Computed values

- Rb₂PtC₂ (space group P3̄m1): DFT-PBEsol conventional cell volume 128.6 Å³, number of atoms in the cell 5, volume per atom 25.73 Å³
- Mo₂Co₃Ni₃ (space group Pmmm): DFT-PBEsol unit cell volume 90.43 Å³, number of formula units Z 1, volume per atom 11.30 Å³
- NaLaCu₂F₈ (space group I422): r²SCAN+U volume of the unit cell (24 atoms) 318.7 Å³
- Cu₇Sb₂S₉ (space group C2): DFT-PBE volume of the conventional unit cell (Z = 2) 709.6 Å³
- RaCd₂P₂ (space group P3̄m1): DFT-r2SCAN volume of the conventional unit cell 134.1 Å³, number of formula units Z 1
- Pd3Li3Al2 (space group Pmm2): PET-OMat-S (machine-learned potential) unit cell volume 115.0 Å³, number of atoms in the cell 8
- ScTlPo₂ (space group R3̄m): r²SCAN+rVV10 unit cell volume (hexagonal axes, Z = 3) 399.0 Å³, volume per atom 33.25 Å³
- Ca2BiNbO6 (space group P4/mmm): SevenNet-l3i5 (machine-learned potential) unit cell volume 151.8 Å³, number of formula units Z 1, volume per atom 15.18 Å³
- LiPbN (space group P6₃mc): vdW-DF3-opt1 cell volume V 99.68 Å³, number of formula units Z 2
- BaAgCuSi (space group R3m): r²SCAN+SOC unit-cell volume (hexagonal axes, 12 atoms) 278.7 Å³, volume per atom 23.23 Å³
- PbTe₂ (space group P3̄m1): vdW-DF3-opt2 cell volume V (Z = 1) 99.18 Å³
- YScInAlO₆ (space group R3): SevenNet-0 (machine-learned potential) unit cell volume (hexagonal axes, Z = 3) 364.6 Å³
- ordered Bi₂S₀.₅Te₂Se₀.₅ (space group Cm): HSE06+D3 unit cell volume 647.2 Å³, number of atoms in the cell 20
- RbCsSc₂S₄ (space group P6̄m2): PET-MAD-S 1.6+D3(BJ) (machine-learned potential) conventional cell volume 197.2 Å³, number of formula units Z 1
- LiO₂ (space group Cccm): DFT-r2SCAN unit-cell volume 139.2 Å³, number of atoms in the cell 12
- RhSi (space group P2₁/c): HSE12s conventional cell volume 102.7 Å³, number of atoms in the cell 8, volume per atom 12.84 Å³
- Pt₂AgGa (space group P4/mmm): mBEEF cell volume V (Z = 1) 60.24 Å³
- Ru₂AgP₃ (space group Pmn2₁): r²SCAN+rVV10 cell volume V (12 atoms) 185.2 Å³
- CsSbS2 (space group P21/c): DFT-r2SCAN cell volume 539.8 Å³, number of formula units Z 4, volume per atom 33.74 Å³
- Cd₆Hg₂MgZnSe₁₀ (space group P1): PET-OMat-S (machine-learned potential) cell volume V 581.6 Å³, number of formula units Z 1, volume per atom 29.08 Å³
- Ni₂PtF₈ (space group C2/m): DFT-PBEsol (remark: not the ground state) unit cell volume (22 atoms) 255.8 Å³
- Ta2Cu (space group I4/mcm): DFT-r2SCAN cell volume V (12 atoms) 190.2 Å³, volume per atom 15.85 Å³
- ordered BaZr₀.₅Ti₀.₅O₃ (space group P4/mmm): SevenNet-l3i5 (machine-learned potential) unit cell volume (10 atoms) 143.3 Å³
- SnBi₂As (space group C2/m): optPBE-vdW conventional cell volume 243.5 Å³, number of atoms in the cell 8